First-principles data

DFT-r2SCAN gives Ti6MoWCo4 (I4/mmm) a density of electronic states g(E) within roughly 0.4 eV on either side of the Fermi level of 0.878 states/eV per atom. DFT-PBEsol predicts that a neutral aluminum vacancy defect ($\mathrm{Vac_{Al}}$) in Hf$_2$PtAl$_2$ intermetallic (P4/mbm, no. 127) (40 atoms/cell) has a density of electronic states g(E) within roughly 0.4 eV on either side of the Fermi level of 0.491 states/eV per atom. WC predicts that strontium-site sodium ($\mathrm{Na_{Sr}}$) (next to 6 Au and 12 Pd) in Sr$_2$Pd$_5$Au$_5$ intermetallic (Pmmm, no. 47) (substituted fraction x = 1/4) has a density of electronic states g(E) within roughly 0.4 eV on either side of the Fermi level of 0.516 states/eV per atom. DFT-r2SCAN predicts that W2MoSiC4 (P3m1) (-3% biaxial strain in the (0001) plane) has a density of electronic states g(E) within roughly 0.4 eV on either side of the Fermi level of 0.457 states/eV per atom, an E(ε) − E(0) of 27.72 meV atom⁻¹ and an average of the two in-plane principal stresses (tension taken as positive) of -13.15 GPa. TASK gives the tantalum cobalt silicide TaCoSi (P4/nmm, no. 129) a density of electronic states g(E) within roughly 0.4 eV on either side of the Fermi level of 0.496 states/eV per atom. BEEF-vdW gives a neutral gallium vacancy defect ($\mathrm{Vac_{Ga}}$) in SrAg$_3$Ga intermetallic (I4mm, no. 107) (25 atoms/cell) a density of electronic states g(E) within roughly 0.4 eV on either side of the Fermi level of 0.404 states/eV per atom. WC predicts that TaNb$_2$Mo$_3$ intermetallic (P2/m, no. 10) has a density of electronic states g(E) within roughly 0.4 eV on either side of the Fermi level of 0.725 states/eV per atom. optB88-vdW gives a neutral Sc vacancy in rock-salt ScP (Fm-3m) (32-atom cell) a density of electronic states g(E) within roughly 0.4 eV on either side of the Fermi level of 0.246 states/eV per atom. DFT-PBEsol gives a neutral Sr vacancy in Sr2Pt3InGe4 (P-4m2) (30-atom cell) a density of electronic states g(E) within roughly 0.4 eV on either side of the Fermi level of 0.448 states/eV per atom. rev-vdW-DF2 predicts that the tungsten tin selenide W$_2$Sn$_3$Se$_{10}$ (C2/m, no. 12) has a density of electronic states g(E) within roughly 0.4 eV on either side of the Fermi level of 0.463 states/eV per atom. DFT-r2SCAN gives CTiV (P3m1, no. 156) (3/3 superlattice) a density of electronic states g(E) within roughly 0.4 eV on either side of the Fermi level of 0.747 states/eV per atom. DFT-r2SCAN gives the hafnium zirconium vanadium nitride Hf$_3$Zr$_2$VN$_6$ (P3m1, no. 156) ((0001)-plane biaxial strain: -1%) a density of electronic states g(E) within roughly 0.4 eV on either side of the Fermi level of 0.385 states/eV per atom, an E(ε) − E(0) of 4.074 meV atom⁻¹ and an average of the two in-plane principal stresses (tension taken as positive) of -6.040 GPa. WC predicts that the lutetium lead carbide Lu$_3$PbC (Pm$\bar{3}$m, no. 221) has a density of electronic states g(E) within roughly 0.4 eV on either side of the Fermi level of 0.421 states/eV per atom. EV93 predicts that manganese-site magnesium ($\mathrm{Mg_{Mn}}$) in L12 MnNi$_3$ (dopant: Mg, 11.1%) has a density of electronic states g(E) within roughly 0.4 eV on either side of the Fermi level of 0.990 states/eV per atom, a spin polarisation of the electronic states near the Fermi level of 0.55 %, a net spin magnetization integrated over the cell of 40.46 Bohr magnetons and a maximum site-projected spin moment of 3.249 Bohr magnetons. DFT-PBEsol predicts that Ba2 Cu3 O6 Sm1 (No. 123) has a density of electronic states g(E) within roughly 0.4 eV on either side of the Fermi level of 0.789 states/eV per atom, a spin polarisation of the electronic states near the Fermi level of 53.43 % and a maximum site-projected spin moment of 4.969 Bohr magnetons. DFT-r2SCAN predicts that a neutral iridium vacancy defect ($\mathrm{Va_{Ir}}$) in vanadium iridium germanide V$_6$IrGe (Pm$\bar{3}$, no. 200) (32 atoms/cell) has a density of electronic states g(E) within roughly 0.4 eV on either side of the Fermi level of 1.045 states/eV per atom.